{"formula": "BaCu2In", "sg": "R-3m", "case": "Sn substituting for In, 1 in 8", "xc": "r²SCAN+SOC", "density of states within about 0.4 eV of the Fermi energy [states/eV per atom]": 0.481}
{"formula": "BaPdNiGa", "sg": "R3m", "case": "In substituting for Pd, 1 in 8", "xc": "r²SCAN+SOC", "density of states within about 0.4 eV of the Fermi energy [states/eV per atom]": 0.550}